DFT results

According to DFT (r2SCAN), RuAsTe (P21/c) has a K/G of 1.42, a longitudinal elastic wave velocity (vl) of 5.50 km s⁻¹, a shear sound velocity of 3.31 km s⁻¹, a Debye velocity of 3.67 km s⁻¹, a Debye temperature of 402 K and a minimal lattice thermal conductivity (k_min) of 0.92 W/(m·K). According to DFT (r2SCAN), Fe17Ir25W58 metallic glass (remark: a learned potential made the glass; some cells are partly ordered; this method failed its lab check) has a phononic thermal conductivity kph at 300 K of 0.57 W/(m·K).